Computed values

Q: What does r²SCAN give for orthorhombic Mg2GeO4 (Fddd)?
A: The nearest neighbours (Ge–O) is 1.75 Å and the nearest neighbours (Mg–O) is 2.00 Å.